Calculations on P(C) in trigonal silver fulminate (AgNCO) (1 out of 6) with PBEsol yield a lattice parameter c of 5.740 angstrom, a d_avg (doped site to nearest atom) of 1.564 angstrom and a change in cell volume per atom of 7.100 %. Calculations on SrZnC2O6 [R-3] (-0.75% biaxial strain parallel to (10-10)) with r2SCAN yield a lattice parameter c of 16.51 angstrom, a theoretical density of 3.953 g/cm3, a mean nearest-neighbour distance of 1.489 angstrom, a minimum distance from Sr to its nearest neighbors of 2.523 angstrom, a largest Sr–ligand distance in the first coordination shell of 2.533 angstrom and a perpendicular strain ε⊥ along the (10-10) normal of 0.723 %. Calculations on BePbSb2 [I-42d] (+1% biaxial strain parallel to (100)) with r2SCAN yield a lattice parameter c of 12.52 angstrom, a theoretical density of 6.436 g/cm3, a mean nearest-neighbour distance of 2.587 angstrom, a minimum distance from Sb to its nearest neighbors of 2.474 angstrom, a largest Sb–ligand distance in the first coordination shell of 2.476 angstrom and a perpendicular strain ε⊥ along the (100) normal of -0.934 %. With PBEsol, we obtain for gadolinium vanadate [I41/amd] (+1.5% biaxial strain parallel to (100)) a lattice parameter c of 6.394 angstrom, a theoretical density of 5.434 g/cm3, a mean nearest-neighbour distance of 1.817 angstrom, a minimum distance from Gd to its nearest neighbors of 2.315 angstrom, a largest Gd–ligand distance in the first coordination shell of 2.489 angstrom and a perpendicular strain ε⊥ along the (100) normal of -0.809 %. Measurements on unstrained GdVO4 (zircon type, I41/amd) find a = 7.211, c = 6.35 Å (X-ray diffraction). Measurements on unstrained GdVO4 (zircon, I41/amd) find a density of 5.48 g/cm³ (single crystal). Calculations on magnesium telluride [P4/nmm] with HSE06+D3 (remark: doubtful: two programs disagree under rev-vdW-DF2) yield a lattice parameter c of 5.577 angstrom. With PBEsol, we obtain for BaHgAsH [P4/nmm] (remark: doubtful) a lattice parameter c of 8.428 angstrom. With r2SCAN, we obtain for GaAl3N4 [P-4m2] (-1% biaxial strain parallel to (100)) a lattice parameter c of 8.699 angstrom, a theoretical density of 4.086 g/cm3, a mean nearest-neighbour distance of 1.886 angstrom, a minimum distance from Ga to its nearest neighbors of 1.934 angstrom, a largest Ga–ligand distance in the first coordination shell of 1.940 angstrom and a perpendicular strain ε⊥ along the (100) normal of 0.519 %. With r2SCAN+D3(BJ), we obtain for iodine monofluoride [Cmcm] a lattice parameter c of 7.486 angstrom, a mean nearest-neighbour distance of 2.154 angstrom and an avg. distance from F to its 2 NNs of 2.154 angstrom. With r2SCAN, we obtain for Na2CdOTe [P4/mmm] (remark: doubtful: two programs disagree under PBEsol) a lattice parameter c of 4.491 angstrom. With r2SCAN, we obtain for WPtNi2Al4 [R3m] ([11-20] axis strained uniaxially by +0.75%) a lattice parameter c of 20.88 angstrom, a theoretical density of 9.413 g/cm3, a mean nearest-neighbour distance of 2.514 angstrom, a minimum distance from W to its nearest neighbors of 2.592 angstrom, a largest W–ligand distance in the first coordination shell of 3.043 angstrom and an average Poisson strain of -0.265 %.